First-principles data

compound & symmetry & functional & remark & result \\
\hline
Cu$_2$CdI$_4$ & I-42m, #121 & DFT (PBE) & - & unit-cell volume 484.5 Å³; number of formula units Z 2 \\
NaHZr$_2$O$_5$ & Cm, #8 & PBE+D3(BJ) & - & cell volume V (18 atoms) 231.6 Å³; volume per atom 12.87 Å³ \\
Mg$_3$HgSTe$_3$ & P3m1, #156 & DFT (PBEsol) & - & conventional cell volume 246.1 Å³; number of formula units Z 1; volume per atom 30.76 Å³ \\
Ga$_2$Al$_2$N$_3$Sb & Pm, #6 & DFT (PBEsol) & - & conventional cell volume 117.1 Å³; number of formula units Z 1 \\
Ga$_2$SiS & I-42d, #122 & r2SCAN meta-GGA & doubtful: two programs disagree under PBEsol & unit cell volume 343.8 Å³; number of atoms in the cell 16; volume per atom 21.49 Å³ \\
PtAuGa$_4$ & P4/mmm, #123 & r2SCAN meta-GGA & - & unit cell volume 108.4 Å³; number of atoms in the cell 6; volume per atom 18.07 Å³ \\
RbK2H2F & I4/mmm & SevenNet-l3i5 (machine-learned potential) & - & volume of the conventional unit cell (Z = 2) 281.4 Å³ \\
Mg$_5$RhCu & P4/mmm, #123 & DFT (PBEsol) & - & volume of the unit cell (Z = 1) 131.2 Å³ \\
ZrSi3C4 & R3m & DFT (PBEsol) & - & unit cell volume (hexagonal axes) 283.9 Å³; number of formula units Z 3 \\
B2 ZrRu & - & DFT (PBE) & - & volume of the conventional unit cell (2 atoms) 35.10 Å³ \\
Zr$_2$TiVAs$_2$ & Immm, #71 & r2SCAN meta-GGA & - & cell volume V (Z = 2) 205.8 Å³ \\
LaCu$_9$Al$_4$ & I4/mcm, #140 & r2SCAN meta-GGA & - & unit-cell volume (56 atoms) 798.6 Å³ \\
La$_3$As$_2$S & P-3m1, #164 & HSE06 hybrid DFT & - & volume of the unit cell (Z = 1) 168.4 Å³; volume per atom 28.07 Å³ \\
SrCa$_2$Zn$_2$Ga$_2$ & R-3m, #166 & r2SCAN meta-GGA & - & unit cell volume (hexagonal axes) 537.0 Å³; number of formula units Z 3 \\
Nb$_2$Cu$_2$B & P-1, #2 & r2SCAN meta-GGA & - & conventional cell volume (80 atoms) 1026 Å³ \\
HfCo4As2 & P42/mnm & r2SCAN meta-GGA & doubtful & unit cell volume (Z = 2) 185.4 Å³ \\